Computed values

crystal  symmetry  system  functional  result
Na2HgSnSe4 (sodium mercury tin selenide)  I-4, no. 82  -  r2SCAN with spin–orbit coupling  valence-band spin splitting 6 meV; valence-band spin-splitting coefficient α 0.16 eV Å; spin-orbit-induced spin splitting in the conduction band 0.00 meV
CaSnGe  Cmcm  -  r2SCAN  theoretical fundamental gap including spin–orbit effects 0.00 eV
Sr2PtIrO6 (strontium platinum iridium oxide)  C2/m, no. 12  -  HSE06  ε_inf 9.71; index of refraction 3.12; optical anisotropy Δn 1.126; below-gap reflectance 0.264; αel 24.1 Å³ per formula unit
MgPdPt intermetallic  P63/mmc, no. 194  -  r2SCAN  reflectance at a wavelength of 450 nm 55 %; reflectance at a wavelength of 550 nm 58 %; reflectance at a wavelength of 633 nm 56 %; reflectance at a wavelength of 650 nm 56 %
ScMn6GaSn5  P-6m2  -  r2SCAN  electronic density of states N(EF) with SO coupling 0.61 per eV per atom
NiTiTaO6 (nickel titanium tantalum oxide)  P42nm, no. 102  -  r2SCAN+U  me* in the ab plane 11 m_e; electron mass parallel to the c-axis 14 m_e
Al4NP3  Amm2, no. 38  lead substituting for aluminum (next to 4 P), sublattice concentration 1/24  HSE06  theoretical maximum gap around the Fermi energy 0.223 eV; theoretical E_gap (HOMO-LUMO) 0.000 eV
Y3GaC (yttrium gallium carbide)  Pm-3m, no. 221  -  HSE06 with spin–orbit coupling  intrinsic thermopower at 300 K -33 μV K⁻¹; intrinsic thermopower at 600 K -25 μV K⁻¹; intrinsic thermopower at 900 K -14 μV K⁻¹